Simulation summary

HSE06 hybrid DFT gives TiAlN$_{2}$ (P4/mmm, tetragonal) (remark: doubtful: it includes the strain energy of another functional's geometry) an energy of mixing ΔE$_{mix}$ (reference states: AlN and TiN, both in space group Fm$\bar{3}$m) of 180.7 meV per atom.